Simulation summary

Formula & Symmetry & System & Method & E_f(q = +1, EF = E_VBM) [eV] & E_f(q = 0, EF = E_VBM) [eV] & E_f(q = -1, EF = E_VBM) [eV] \\
\hline
lithium triniobate & Cmcm & substitutional N impurity at the O site, site 4c at 0 0.79 0.25, in the growth that favours it most & r2SCAN with HSE06 band edges & 2.13 & 3.21 & 4.78 \\